{"formula": "WReFeB6", "sg": "Pnma", "xc": "r2SCAN meta-GGA", "remark": "the magnetic order is undecided", "largest local moment [μB]": 1.49, "net magnetization [T]": 0.00, "abs(P(EF)) [%]": 0.00, "lowest energy among non-FM spin configurations, referenced to FM [meV per magnetic atom]": -1}
{"formula": "Im-3m Cr(100)/Fm-3m LiH(100) interface", "xc": "r²SCAN+rVV10", "remark": "this method failed a lab check: work of separation", "work per unit area to separate the interface into two free surfaces [J/m²]": 0.843}
{"formula": "Ba5As2PO", "sg": "Cmc21", "xc": "r²SCAN+rVV10", "magnetic moment per atom [μB/atom]": 0.00}
{"formula": "Hg2OS", "sg": "P1", "xc": "r²SCAN+rVV10", "magnetic moment per atom [μB/atom]": 0.00}